At the r2SCAN level, orthorhombic NaCu2P (#63) shows a unit-cell volume of 253.3 Å³ and a number of atoms in the cell of 16.

At the PBE level, hexagonal BaMg2 (#194) shows a unit-cell volume of 405.6 Å³ and a number of formula units Z of 4.

At the r2SCAN+rVV10 level, monoclinic Tl2Se3Cl2 (#3) shows a unit-cell volume (Z = 1) of 197.2 Å³.

At the PBEsol level, monoclinic Rb2PdHg2Cl8 (#12) shows a unit-cell volume (Z = 2) of 717.3 Å³.

At the LDA level, tetragonal AgH4WNS4 (#82) shows a unit-cell volume of 334.7 Å³ and a number of formula units Z of 2.

At the r2SCAN+rVV10 level, orthorhombic SnMoN2 (#61) shows a unit-cell volume (32 atoms) of 448.6 Å³.

At the PET-OMat-S (machine-learned potential) level, tetragonal Cd3S2Se (#115) shows a unit-cell volume (12 atoms) of 328.2 Å³.

At the PBEsol level, monoclinic In4GaSb2As3 (#8) shows a unit-cell volume of 586.3 Å³, a number of formula units Z of 2 and a volume per atom of 29.31 Å³.

At the PBEsol level, cubic Ir7Sn (#225) shows a unit-cell volume of 468.6 Å³ and a number of atoms in the cell of 32.

At the r2SCAN level, hexagonal ScW2B6 (#191) shows a unit-cell volume of 80.23 Å³ and a number of formula units Z of 1.

At the PBEsol level, HgZn4SSe4 (I-4m2) shows a unit-cell volume of 457.1 Å³, a number of formula units Z of 2 and a volume per atom of 22.86 Å³.

At the r2SCAN level, trigonal Ti4Sn2O9 (#150) shows a unit-cell volume (15 atoms) of 210.3 Å³.

At the r2SCAN+D3(BJ) level, rhombohedral Cs3WO3F3 (#146) shows a unit-cell volume (hexagonal axes) of 638.9 Å³, a number of atoms in the cell of 30 and a volume per atom of 21.30 Å³.

According to MACE-MPA-0 (machine-learned potential), tetragonal CaMgSi2Al (#119) has a unit-cell volume (Z = 2) of 200.3 Å³.

At the SevenNet-0 (machine-learned potential) level, cubic lithium cesium sulfate (#216) shows a unit-cell volume (28 atoms) of 495.5 Å³ and a volume per atom of 17.69 Å³.

According to PBEsol, orthorhombic Mg6TaNbN6 (#38) has a unit-cell volume (28 atoms) of 363.1 Å³.

At the r2SCAN+rVV10 level, monoclinic PdCrTe4 (#12) shows a unit-cell volume (Z = 2) of 305.8 Å³.

At the vdW-DF-C09 level, TaNbO5 (Pm) shows a unit-cell volume of 96.98 Å³ and a number of formula units Z of 1.

According to r2SCAN, TmZnSn (P63/mmc) (remark: doubtful: the cells may be in different spin or electronic states, so their differences needn't come from the stated change) has a unit-cell volume of 138.1 Å³, a number of formula units Z of 2 and a volume per atom of 23.02 Å³.

At the PBEsol level, tetragonal ordered Cd0.5Hg0.5S (#122) shows a unit-cell volume (16 atoms) of 400.3 Å³.

At the BLYP level, wurtz-stannite Li2CdGeS4 shows a unit-cell volume of 366.2 Å³ and a number of formula units Z of 2.

At the PBE+U level, KNi2F5 (Imma) shows a unit-cell volume of 471.7 Å³ and a number of atoms in the cell of 32.

According to rVV10, orthorhombic CaSn2O3 (#62) has a unit-cell volume (Z = 4) of 451.0 Å³.

At the r2SCAN level, rhombohedral LiLuSe2 (#166) shows a unit-cell volume (hexagonal axes) of 266.2 Å³, a number of atoms in the cell of 12 and a volume per atom of 22.18 Å³.